We ran r2SCAN on orthorhombic TiMo₃ (Immm, no. 71) and found that its average Bader charge of Ti is 1.19 e and its average Bader charge of Mo is -0.40 e.
When B1 RbI is calculated with MS2, the TO phonon frequency at Γ is 72.1 cm-1. When it is measured, the zone-centre TO phonon is 75 cm⁻¹ (infrared reflectivity oscillator fit).